Computed values

Ga₅AgSe₈ (No. 111) by r2SCAN+rVV10 => vibrational free energy (50 K) 28 meV/atom, vibrational free energy (100 K) 23 meV/atom, vibrational free energy (200 K) 1 meV/atom, vibrational free energy (298 K) -32 meV/atom, vibrational free energy (600 K) -177 meV/atom, vibrational free energy (1000 K) -428 meV/atom
selenate jarosite KFe₃Se₂O₁₄H₆ by r2SCAN+U => vibrational free energy (50 K) 126 meV/atom, vibrational free energy (100 K) 125 meV/atom, vibrational free energy (200 K) 117 meV/atom, vibrational free energy (298 K) 103 meV/atom, vibrational free energy (600 K) 31 meV/atom, vibrational free energy (1000 K) -115 meV/atom
alpha-pentatantalum trisilicide by r2SCAN meta-GGA => vibrational free energy (50 K) 40 meV/atom, vibrational free energy (100 K) 37 meV/atom, vibrational free energy (200 K) 21 meV/atom, vibrational free energy (298 K) -4 meV/atom, vibrational free energy (600 K) -124 meV/atom, vibrational free energy (1000 K) -340 meV/atom
ordered MgTe₀.₂Se₀.₈ (No. 119) by r2SCAN+rVV10 => vibrational free energy (50 K) 34 meV/atom, vibrational free energy (100 K) 29 meV/atom, vibrational free energy (200 K) 10 meV/atom, vibrational free energy (298 K) -19 meV/atom, vibrational free energy (600 K) -152 meV/atom, vibrational free energy (1000 K) -388 meV/atom
BiRhZr (No. 216) by r2SCAN meta-GGA => vibrational free energy (50 K) 27 meV/atom, vibrational free energy (100 K) 22 meV/atom, vibrational free energy (200 K) 1 meV/atom, vibrational free energy (298 K) -31 meV/atom, vibrational free energy (600 K) -173 meV/atom, vibrational free energy (1000 K) -422 meV/atom
CoCs₂O₃ (No. 64) by r2SCAN+U => vibrational free energy (50 K) 44 meV/atom, vibrational free energy (100 K) 39 meV/atom, vibrational free energy (200 K) 19 meV/atom, vibrational free energy (298 K) -11 meV/atom, vibrational free energy (600 K) -142 meV/atom, vibrational free energy (1000 K) -373 meV/atom
V₂CrKO₇ (No. 13) by r2SCAN+U => vibrational free energy (50 K) 74 meV/atom, vibrational free energy (100 K) 73 meV/atom, vibrational free energy (200 K) 64 meV/atom, vibrational free energy (298 K) 49 meV/atom, vibrational free energy (600 K) -33 meV/atom, vibrational free energy (1000 K) -195 meV/atom
B₃AsO₆ (No. 5) by r2SCAN meta-GGA => vibrational free energy (50 K) 116 meV/atom, vibrational free energy (100 K) 115 meV/atom, vibrational free energy (200 K) 108 meV/atom, vibrational free energy (298 K) 97 meV/atom, vibrational free energy (600 K) 36 meV/atom, vibrational free energy (1000 K) -93 meV/atom
NaTiVS4 (Cm) by r2SCAN meta-GGA => vibrational free energy (50 K) 40 meV/atom, vibrational free energy (100 K) 37 meV/atom, vibrational free energy (200 K) 23 meV/atom, vibrational free energy (298 K) -2 meV/atom, vibrational free energy (600 K) -118 meV/atom, vibrational free energy (1000 K) -331 meV/atom
La3Os2O10 (C2/m) by r2SCAN meta-GGA => vibrational free energy (50 K) 62 meV/atom, vibrational free energy (100 K) 60 meV/atom, vibrational free energy (200 K) 49 meV/atom, vibrational free energy (298 K) 30 meV/atom, vibrational free energy (600 K) -63 meV/atom, vibrational free energy (1000 K) -243 meV/atom
CrPSe₃S (No. 12) by r2SCAN+rVV10 => vibrational free energy (50 K) 40 meV/atom, vibrational free energy (100 K) 36 meV/atom, vibrational free energy (200 K) 19 meV/atom, vibrational free energy (298 K) -8 meV/atom, vibrational free energy (600 K) -133 meV/atom, vibrational free energy (1000 K) -356 meV/atom
Cu₂AgF₆ (No. 12) by r2SCAN meta-GGA => vibrational free energy (50 K) 44 meV/atom, vibrational free energy (100 K) 41 meV/atom, vibrational free energy (200 K) 27 meV/atom, vibrational free energy (298 K) 3 meV/atom, vibrational free energy (600 K) -111 meV/atom, vibrational free energy (1000 K) -320 meV/atom
C₁₆H₆O₁₀Ti₂ (No. 98) by r2SCAN+rVV10 => vibrational free energy (50 K) 165 meV/atom, vibrational free energy (100 K) 164 meV/atom, vibrational free energy (200 K) 159 meV/atom, vibrational free energy (298 K) 149 meV/atom, vibrational free energy (600 K) 98 meV/atom, vibrational free energy (1000 K) -11 meV/atom